First-principles data

r2SCAN predicts that Ga3O3(PO4) [R3m] has a static k value of 9.